C6H13O3P (P21/m) by r2SCAN+rVV10 → C11 15.2 GPa, C12 14.0 GPa, C13 10.2 GPa, C22 35.2 GPa, C23 6.3 GPa, C33 21.6 GPa
R-phase BiFeO3 by r2SCAN+D4 → μ_spin(Fe) 3.74 Bohr magnetons [experimental value: ordered moment = 3.8 μB (for Fe, approximate)]
TiAl3Cu12 (Fmm2), -1% uniaxial strain along [100] by EAM (force field) (remark: doubtful: it relaxed to a cell whose proportions differ from the given one's by over 8%) → energy difference ΔE with respect to the unstrained lattice 0.540 meV atom⁻¹, uniaxial normal stress (compression negative) -1.286 GPa
chalcopyrite CuBS2 by r2SCAN+rVV10 → magnetization M 0.00 μ_B/atom
CaCN2 (R-3m, #166), temperature: 600 K by r2SCAN meta-GGA → median phonon mean free path for heat conduction 8.5 nm, median phonon group velocity (heat-carrying modes) 4.0 km/s, median lifetime of heat-carrying phonons 1.9 ps
Mg2Ga (Pnma) by r2SCAN meta-GGA → bare conduction-electron plasma energy E_p 5.64 eV, lowest principal unscreened plasma frequency 3.76 eV, energy of the lowest plasmon mode 12.60 eV, quasi-static Q_LSPR (−ε_1/ε_2) at 633 nm 0.54, solar energy absorption of an opaque layer 26 %, luminous transmittance of a 10 nm thick film 9 %
GaAl(BO3)2(01-12) slab (R-3, #148), terminated by a half layer of O over a half layer of B2O2, a half layer of O and GaAl, from the bulk band edges by HSE06 hybrid DFT → CBM depth below vacuum 2.64 eV
monoclinic fergusonite LuNbO4, +2.4% axial strain along [100] at fixed cross-section by DFT (PBEsol) → energy difference ΔE with respect to the unstrained lattice 4.956 meV atom⁻¹, uniaxial normal stress (compression negative) 5.399 GPa
SrAu2GeSe4 (I222, #23) by r2SCAN+rVV10 → E_hull 33 meV atom⁻¹, cohesive energy (E_coh) 3.76 eV per atom, density ρ 6.84 g/cm³, formation energy per atom including spin-orbit coupling -0.695 eV per atom
NiRhGe2(110) slab (Pmc2_1, #26) by r2SCAN meta-GGA → H2O adsorption energy using the regularized-restored SCAN (r²SCAN) functional -0.39 eV, NH3 adsorption energy using the regularized-restored SCAN (r²SCAN) functional -0.70 eV, adsorption energy of H2O relative to that of NH3 at the r²SCAN level 0.306 eV
body-centered cubic Sn, NM calculation by r2SCAN+rVV10 → ΔE_f 0.18 eV per atom [experimental value: Sn (grey, Fd-3m): formation enthalpy = -2.1 kJ/mol (relative to white Sn)]
ordered Ga0.875Al0.125P (F-43m, #216), temperature: 300 K by r2SCAN meta-GGA → median phonon mean free path for heat conduction 670 nm, median phonon group velocity (heat-carrying modes) 3.2 km/s, median lifetime of heat-carrying phonons 210 ps
Cu2HgSnTe3S (I-42m, #121), random solid solution by r2SCAN+rVV10 → volume 27.3 Å^3/atom
Sn2Zn2SeTe3 (R3m) by r2SCAN+rVV10 → density ρ 6.036 g/cm³, mean NN distance 2.757 Å, a 4.242 Å, unit cell dimension c 43.97 Å, average distance from the Zn site to its 6 nearest neighbors 3.000 Å
SrLaFeTiO6 (F-43m) by r2SCAN+U → principal EFG component V_zz at the Sr site 0.00 ×10²¹ V/m², principal EFG component V_zz at the La site 0.00 ×10²¹ V/m², principal EFG component V_zz at the Fe site 0.00 ×10²¹ V/m², principal EFG component V_zz at the Ti site -0.042 ×10²¹ V/m², titanium electric field gradient (EFG) asymmetry parameter 0.00, magnitude of e²qQ/h at the Ti site 0.248 MHz
K2MoOCl5 (I4mm, #107), ε_[100] = -1%, uniaxial by revTPSS → magnetization M 0.11 μ_B/atom
ordered In0.5Al0.5P (I-42d, #122), temperature: 300, bands: hse06, carriers: electrons, doping: 19 by strained cells' stresses (r2SCAN+rVV10) → longitudinal elastic constant supplied to AMSET 137 GPa
Cu4Al (P213) by r2SCAN meta-GGA → root-mean-square displacement of Cu along one axis at 0 K 0.044 Å, root-mean-square displacement of Al along one axis at 0 K 0.049 Å
C12H12CdN10O2 (P21/c) by HSE06 hybrid DFT → theoretical direct band gap 4.37 eV, theoretical band-gap energy (incl. SOC) 4.37 eV
TlBi3 (R-3m, #166) by r2SCAN+rVV10 → ΔE_f 0.10 eV per atom
Y5SiSe5 (P-1, #2), neutral Y monovacancy (V_Y) (site 2 of 3), supercell of 33 atoms by r2SCAN meta-GGA → mean outward NN displacement Δr around the defect 0.070 Å, greatest distance moved by any host atom 0.105 Å
Tl2Sc2TeS6 (C2/m, #12), temperature: 300 K by r2SCAN+rVV10 → median phonon mean free path for heat conduction 5.2 nm, median phonon group velocity (heat-carrying modes) 1.7 km/s, median lifetime of heat-carrying phonons 2.7 ps
Nb5Ga2As (I4/mcm) by r2SCAN meta-GGA → bare conduction-electron plasma energy E_p 2.38 eV, energy of the lowest plasmon mode 19.71 eV, solar energy absorption of an opaque layer 44 %, luminous transmittance of a 10 nm thick film 22 %, hyperbolic bandwidth 0.00 eV, mean imaginary part of the interband dielectric function from 800 to 2500 nm 43
Cu2Ti5S10 (P-1, #2) by r2SCAN meta-GGA → n(Cu 3d) per atom summed over filled states 9.6, mean energy of the filled copper 3d states measured from the Fermi level -2.75 eV, n(Ti 3d) per atom summed over filled states 2.7, mean energy of the filled titanium 3d states measured from the Fermi level -3.56 eV, n(S 3p) per atom summed over filled states 4.6, mean energy of the filled sulfur 3p states measured from the Fermi level -4.03 eV